Within r²SCAN, Mg3Ag8 [C2/m] is found to have a silver 4d occupation number per atom of 9.9 and an occupied Ag 4d band centre relative to E_F of -5.10 eV.
Within r²SCAN, the (11-20) surface of MgZn3Se3Te [P3m1] (4.1 Å film) is found to have a specific surface energy of 0.31 J/m^2.
Within r2SCAN shifted to the HSE06 gap, rhombohedral CuSiAsS [No. 160] is found to have a long-wavelength refractive index of 3.05, an electronic dielectric constant of 9.29, a real part of the complex refractive index at 589 nm of 3.68, an optical anisotropy Δn in the long-wavelength limit of 0.107, a refractive-index anisotropy at 589 nm of 0.161 and a lowest photon energy with direct absorption coefficient α_dir ≥ 1 μm⁻¹ of 1.49 eV.
Within r²SCAN, NaUVO6 [P21/c] is found to have an elastic stiffness constant C44 of 42.6 GPa, an elastic stiffness constant C55 of 14.0 GPa, an elastic stiffness constant C66 of 15.7 GPa, an elastic stiffness constant C15 of -16.2 GPa, an elastic stiffness constant C25 of -12.0 GPa and an elastic stiffness constant C35 of -23.0 GPa.
Within r2SCAN+rVV10, tetragonal Pd4Se(001) deposited on cubic Sc4C3(100) is found to have a minimum atom–atom distance between film and substrate of 1.97 Å.
La2Ru4IrB4 [Fmmm] was studied in r²SCAN, where its resistivity–mean free path product along the worst axis equals 19.8 ×10⁻¹⁶ Ω m².
monoclinic GdS2 [No. 14] was studied in HSE06, where its calculated energy gap equals 1.13 eV.
Within r²SCAN, monoclinic Y2Au2Al3 [No. 12] is found to have a Drude plasma energy ħΩ_p of 3.51 eV, a v_F,rms of 5.68 ×10⁵ m/s, a ρ_0λ product of 23.7 ×10⁻¹⁶ Ω m², a lowest plasma frequency ω_p of 2.78 eV, a Drude plasma energy (maximum over directions) of 3.98 eV and a ρλ product along the best axis of 18.3 ×10⁻¹⁶ Ω m².